Calculated properties

| crystal | space group | functional | result |
|---|---|---|---|
| BaMgSi | P4/nmm | r2SCAN | unit cell volume (Z = 2) 170.2 Å³ |
| As<sub>2</sub>CdHfO<sub>8</sub> | I-4m2 | MACE-MPA-0 (machine-learned potential) | unit cell volume (Z = 2) 304.8 Å³ |
| beta-titanium tribromide | P6<sub>3</sub>/mcm | r²SCAN+U+rVV10 | unit cell volume (Z = 2) 231.8 Å³; volume per atom 28.97 Å³ |
| C<sub>18</sub>H<sub>10</sub>Cl<sub>2</sub>N<sub>2</sub>O<sub>4</sub> | P2<sub>1</sub>/c | PET-MAD-S 1.6+D3(BJ) (machine-learned potential) | unit cell volume 729.2 Å³; number of formula units Z 2 |
| wurtzite indium phosphide | P6<sub>3</sub>mc | PET-OMat-S (machine-learned potential) | unit cell volume 105.8 Å³; number of formula units Z 2 |
| Lu2WO6 | P2/c | r²SCAN+U | unit cell volume (36 atoms) 429.5 Å³ |
| Fe<sub>2</sub>Ni<sub>3</sub>PtRe<sub>4</sub> | P4mm | PBEsol | unit cell volume 126.2 Å³; number of atoms in the cell 10 |
| CrVO4-type indium phosphate | Cmcm | r²SCAN+rVV10 | unit cell volume (24 atoms) 287.5 Å³; volume per atom 11.98 Å³ |
| CdHfN<sub>2</sub> | P3m1 | r²SCAN+rVV10 | unit cell volume (4 atoms) 54.07 Å³ |
| rutile tungsten dioxide | P4<sub>2</sub>/mnm | PBE | unit cell volume 67.36 Å³; number of atoms in the cell 6 |
| HfIn<sub>3</sub>Y<sub>2</sub> | P4/mmm | r²SCAN+SOC | unit cell volume (6 atoms) 145.9 Å³ |
| AlCsF<sub>6</sub>Hg | P312 | HSE06 | unit cell volume 174.8 Å³; number of atoms in the cell 9 |